We ran r²SCAN on SnInPd₂ [Pmmn] and found that its principal EFG component V_zz at the Pd site is -9.82 ×10²¹ V/m², its EFG asymmetry (Pd) is 0.07, its Pd NQCC (absolute value) is 157 MHz, its max. NQR freq. (Pd) is 47.0 MHz, its principal EFG component V_zz at the In site is 7.26 ×10²¹ V/m² and its EFG asymmetry (In) is 0.15. We ran r²SCAN on Ag5ZnAl6 [Cmmm] and found that its principal EFG component V_zz at the Zn site is -0.73 ×10²¹ V/m², its EFG asymmetry (Zn) is 0.15, its Zn NQCC (absolute value) is 2.16 MHz and its max. NQR freq. (Zn) is 0.644 MHz. We ran r²SCAN on Zn₉La₂Sr [R3̄m] and found that its principal EFG component V_zz at the Sr site is 3.85 ×10²¹ V/m², its EFG asymmetry (Sr) is 0.00, its Sr NQCC (absolute value) is 28.4 MHz, its max. NQR freq. (Sr) is 4.73 MHz, its principal EFG component V_zz at the La site is -6.29 ×10²¹ V/m² and its EFG asymmetry (La) is 0.00. When RhS₂H [R3m] is calculated with r²SCAN+rVV10, the principal EFG component V_zz at the Rh site is 4.52 ×10²¹ V/m², the EFG asymmetry (Rh) is 0.00, the principal EFG component V_zz at the H site is 1.26 ×10²¹ V/m², the EFG asymmetry (H) is 0.00, the H NQCC (absolute value) is 0.087 MHz and the max. NQR freq. (H) is 0.065 MHz. We ran r²SCAN on AlSrSbO₅ [C2/c] and found that its principal EFG component V_zz at the Sr site is 13.3 ×10²¹ V/m², its EFG asymmetry (Sr) is 0.32, its Sr NQCC (absolute value) is 97.7 MHz, its max. NQR freq. (Sr) is 16.2 MHz, its principal EFG component V_zz at the Al site is -0.81 ×10²¹ V/m² and its EFG asymmetry (Al) is 0.56. When TiNi₂S₃ [P2₁/m] is calculated with r²SCAN+rVV10, the principal EFG component V_zz at the Ti site is -2.50 ×10²¹ V/m², the EFG asymmetry (Ti) is 0.62, the Ti NQCC (absolute value) is 14.9 MHz and the max. NQR freq. (Ti) is 3.07 MHz. We ran r²SCAN on Ba₅Nb₂O₁₁ [C2/c] and found that its principal EFG component V_zz at the Nb site is -2.77 ×10²¹ V/m², its EFG asymmetry (Nb) is 0.57, its Nb NQCC (absolute value) is 21.4 MHz and its max. NQR freq. (Nb) is 3.47 MHz. When Sn₁₃Ni₄Ca₇ [P4/m] is calculated with r²SCAN, the principal EFG component V_zz at the Ni site is -2.88 ×10²¹ V/m², the EFG asymmetry (Ni) is 0.06, the Ni NQCC (absolute value) is 11.3 MHz and the max. NQR freq. (Ni) is 5.65 MHz.